Calculations on In4AlN2As3 (R3m) with SevenNet-l3i5 (machine-learned potential) yield an atomic volume of 22 Å³ per atom. Calculations on p-type conduction in LiO4SiY (P21/c) with HSE06 + SOC yield a maximum S²σ/τ at 300 K of 5.8 ×10¹⁰ W/(m K² s). Calculations on In4IrRhSr2 (Amm2) with r²SCAN yield a R at λ = 450 nm of 45 %, a R at λ = 550 nm of 49 %, a R at λ = 633 nm of 55 % and a R at λ = 650 nm of 57 %. Calculations on Cl7Cs3Mg2 (I4/mmm) with r2SCAN+rVV10 yield a hull distance of 5 meV atom⁻¹, an E_coh of 3.61 eV/atom and a density of 3.37 g cm⁻³. With r²SCAN, we obtain for GeNi5Si (P4/mmm) (remark: metallic, and in good metals electrons carry most of the heat) an electronic contribution to the thermal conductivity at 300 K (Wiedemann–Franz law) of 47 W m-1 K-1, a K/μ of 2.16, a longitudinal wave speed cL of 6.35 km s⁻¹, a speed of sound (transverse waves) of 3.40 km s⁻¹, a Debye sound velocity vD of 3.79 km s⁻¹, a Debye temperature θD of 501 K and a minimum lattice thermal conductivity of 1.4 W m-1 K-1. With r²SCAN, we obtain for the 197Au Mössbauer spectrum of Heusler CuAuZn2 (Fm-3m) an electric quadrupole splitting at the gold nucleus of 0.00 mm/s. With r2SCAN with HSE06 band edges, we obtain for the point defect V_B in B2H10LiN2Na (P-1) (site 2i at 0.36 0.69 0.7, in equilibrium with the phases into which the crystal would decompose) a defect formation energy at the valence band maximum (q = +1) of -2.87 eV, a defect formation energy at the valence band maximum (q = 0) of 1.44 eV and a defect formation energy at the valence band maximum (q = -1) of 5.14 eV. With HISS+SOC, we obtain for BaIO6Rh (P312) (+2.25% shear strain between [11-20] and [0001]) a calculated electronic band gap of 4.3 eV. Calculations on K2ZnCdSTe2 (Cm) with r2SCAN+D4 (remark: doubtful: it includes the strain energy of another functional's geometry) yield an alloy formation enthalpy from the C2/m parent compounds K2Cd2STe2 and K2Zn2STe2 of 7.205 meV atom⁻¹. With r²SCAN, we obtain for Au5Pd5Pt2 (C2/m) a 4d-projected local density of states at the Fermi level per eV per palladium atom of 0.93, a 5d-projected local density of states at the Fermi level per eV per platinum atom of 1.22 and a 5d-projected local density of states at the Fermi level per eV per gold atom of 0.23. Calculations on Y2ZrO2 (I4/mmm) with r²SCAN yield a C33 of 80.79 GPa, a C44 of 22.98 GPa, a ν_VRH of 0.274, a longitudinal acoustic velocity (polycrystalline average) of 4.843 km s⁻¹, a shear sound speed (polycrystalline) of 2.704 km s⁻¹ and a θD from the mean sound velocity of 318.9 K. With r2SCAN+rVV10, we obtain for BaPSb (P21/m) a Bader volume averaged over Ba sites of 27.6 Å^3, a Bader volume averaged over Sb sites of 36.1 Å^3 and a Bader volume averaged over P sites of 27.8 Å^3. With r²SCAN, we obtain for CrRbS3V (P21/m) a mean Bader effective charge QB of Rb of 0.83 e, a mean Bader effective charge QB of Cr of 1.16 e, a mean Bader effective charge QB of V of 1.40 e and a mean Bader effective charge QB of S of -1.13 e. Calculations on C8H16N2O8S2 (P-1) (at 3 GPa) with r2SCAN+D3(BJ) yield a calculated electronic band gap of 3.4 eV. Calculations on the AlAsSb (Sb content 56.25%)/AlSb heterojunction on a (001) InAs substrate with HSE06 + SOC yield an Ec(AlSb) - Ec(AlAs0.4375Sb0.5625) of 0.283 eV, an Ev(AlAs0.4375Sb0.5625) - Ev(AlSb) of -0.200 eV, a calculated band gap Eg of AlAs0.4375Sb0.5625 of 1.336 eV and a calculated band gap Eg of AlSb of 1.419 eV. Calculations on AuBaS6 (P-1) with r2SCAN+rVV10 yield a nearest-neighbour S–S distance of 2.00 Å, a distance between the nearest gold and sulfur atoms of 2.38 Å and a distance between the nearest barium and sulfur atoms of 3.16 Å. With r²SCAN, we obtain for AgInSr2 (Fm-3m) a N(EF) of 0.75 per eV per atom. Calculations on GaN(110) [F-43m] deposited on InAs(110) [F-43m] with r2SCAN+rVV10 with HSE06 band edges yield an Ev(GaN) - Ev(InAs) of -1.28 eV and an Ec(GaN) - Ec(InAs) of 1.43 eV. With a hydrogen-like model (on r2SCAN's band mass), we obtain for the point defect H_i in AgGaHg2Te4 (I-42m) (remark: a hydrogen-like estimate) a donor ionization energy ΔED from the conduction band edge of 0.00 eV and a trap depth of the deepest defect level, relative to the nearest band edge of 0.00 eV. Calculations on K2O7SrTa2 (I4/mmm) with r²SCAN yield an effective longitudinal optical phonon frequency of 69 meV. With r²SCAN, we obtain for Ca3Sn13 (Amm2) a N(EF) of 0.40 per eV per atom. Calculations on a ZrNBr/MoSe2 heterobilayer with r2SCAN+rVV10 yield an interface binding energy of 15.03 meV Å⁻², an interlayer distance d of 3.554 Å and an interface dipole of -0.072 eV. With r²SCAN, we obtain for Y4NiIn (F-43m) a lightness (L*) of 79, a CIELAB a* of -4, a color parameter b* of 0.00 and a C*ab of 4. Calculations on BiCuS3Sr (Cmcm) with r2SCAN shifted to the HSE06 gap yield a direct absorption onset at α = 10 μm⁻¹ of 2.73 eV and a direct optical absorption coefficient α at λ = 589 nm of 0.00 per μm.